Cs₂NaTiF₆ in Fm3̄m
functional: DFT-r2SCAN
conventional cell volume: 672.8 Å³
number of formula units Z: 4
volume per atom: 16.82 Å³

Ga₇P₂Bi₂Sb₃ in R3m
functional: DFT-r2SCAN
conventional cell volume (hexagonal axes, Z = 3): 1141 Å³
volume per atom: 27.16 Å³

LiNbO3-type ZnGeO3 in R3c
functional: rigid-ion Morse (force field)
unit cell volume (hexagonal axes): 283.4 Å³
number of formula units Z: 6

MgZnO2 in I41/amd
functional: DFT-r2SCAN
unit cell volume: 152.2 Å³
number of formula units Z: 4
volume per atom: 9.510 Å³

AcHO₂ in P2₁/m
functional: SevenNet-0 (machine-learned potential)
cell volume V: 122.9 Å³
number of formula units Z: 2

quartz-type GeO₂
functional: DFT-PBEsol
cell volume (Z = 3): 122.6 Å³

RbAuO₂ in Cmcm
functional: r2SCAN+rVV10
volume of the conventional unit cell: 329.6 Å³
number of formula units Z: 4

Cd₂Sn₂S₃Te in Pmmm
functional: DFT-r2SCAN
volume of the unit cell: 194.2 Å³
number of formula units Z: 1
volume per atom: 24.28 Å³

Rb₅AgO₂S in P4/mmm
functional: MACE-MPA-0 (machine-learned potential)
unit cell volume: 294.0 Å³
number of atoms in the cell: 9

LuYBi₂ in R3̄m
functional: DFT-r2SCAN
volume of the unit cell (hexagonal axes, Z = 3): 368.4 Å³
volume per atom: 30.70 Å³

Cr₁₀FeCo in I4/mmm
functional: DFT-r2SCAN
remark: doubtful
volume of the conventional unit cell: 269.8 Å³
number of atoms in the cell: 24

FeSc4Al3O12 in P-6m2
functional: r2SCAN+U
volume of the unit cell: 211.8 Å³
number of formula units Z: 1